Na2ZnBr2I2 (space group P1) | DFT-PBEsol | θD from elastic constants 77.20 K
InGaV2O8 (space group C2/m) | DFT-PBEsol | θD from elastic constants 470.8 K